First-principles data

Q: What does PBEsol give for Ag4RhSc5 (space group P4/mmm, no. 123)?
A: The volume of the conventional unit cell (10 atoms) is 186.8 Å³.

Task: estimate the SevenNet-l3i5 (machine-learned potential) result for InB5N6 (space group P3m1, no. 156).
Answer: cell volume V (Z = 1) 88.20 Å³

Q: What does r²SCAN-L give for Mg6SeS2Te3 (space group P31m, no. 157)?
A: The cell volume V (12 atoms) is 336.5 Å³.

Q: What does PBEsol give for CuPdTi2 (space group P4/mmm, no. 123)?
A: The cell volume is 58.50 Å³ and the number of atoms in the cell is 4.

Task: estimate the PBE result for face-centered cubic Rh.
Answer: unit-cell volume 55.93 Å³, number of atoms in the cell 4 and volume per atom 13.98 Å³

Q: What does HSE06 give for Mn2Mg5Se3Te4 (space group R3m, no. 160)?
A: The volume of the unit cell (hexagonal axes) is 1267 Å³ and the number of atoms in the cell is 42.

Task: estimate the HSE06 result for LiNaO (space group F-43m, no. 216).
Answer: unit cell volume (Z = 4) 136.2 Å³

Q: What does SevenNet-0 (machine-learned potential) give for PtW (space group Pmma, no. 51)?
A: The unit cell volume is 62.50 Å³ and the number of atoms in the cell is 4.

Task: estimate the r2SCAN result for Au2SnBi (space group Cm).
Answer: cell volume V (32 atoms) 781.6 Å³ and volume per atom 24.43 Å³

Task: estimate the PBEsol result for RhNiH2 (space group I4_1/amd, no. 141).
Answer: unit cell volume (16 atoms) 114.7 Å³

Q: What does r2SCAN give for Ti3MoC4 (space group P63/mmc)?
A: The cell volume V is 161.8 Å³ and the number of formula units Z is 2.

Task: estimate the PBEsol result for WCuPb2O6 (space group Fm-3m, no. 225).
Answer: conventional cell volume (40 atoms) 500.4 Å³